* dirhodium trioxide (Rh2O3) (Pbcn, orthorhombic): DFT (r2SCAN) unit-cell volume 203.0 Å³, number of formula units Z 4
* CsKReS4 (P21/m, monoclinic): r2SCAN+rVV10 unit cell volume (14 atoms) 412.6 Å³
* Al7BN8 (Pm, monoclinic): PET-OMAD-S+D3(BJ) (machine-learned potential) cell volume V (16 atoms) 155.5 Å³, volume per atom 9.720 Å³
* monoclinic lanthanum orthotantalate: r2SCANh volume of the conventional unit cell (Z = 4) 326.4 Å³, volume per atom 13.60 Å³